{"formula": "chalcopyrite CuBSe₂", "case": "holes", "xc": "PBEsol on HSE06 bands with spin–orbit coupling", "total DOS mass md* at T = 300 K [m0]": 0.57, "effective DOS N_eff (T = 300 K) [×10¹⁹ per cm³]": 1.1, "modelled thermoelectric power at 1 × 10¹⁸ carriers/cm³ and 300 K [μV K⁻¹]": 360, "PF_max (model, 300 K) [μW/(cm K²)]": 30, "ion-clamped dielectric constant": 8.40, "total dielectric constant (electronic + ionic)": 9.3}
{"formula": "beta-GaTe", "case": "holes", "xc": "PBEsol on HSE06 bands with spin–orbit coupling", "total DOS mass md* at T = 300 K [m0]": 0.32, "effective DOS N_eff (T = 300 K) [×10¹⁹ per cm³]": 0.46, "modelled thermoelectric power at 1 × 10¹⁸ carriers/cm³ and 300 K [μV K⁻¹]": 320, "PF_max (model, 300 K) [μW/(cm K²)]": 11, "ion-clamped dielectric constant": 8.50, "total dielectric constant (electronic + ionic)": 10.3}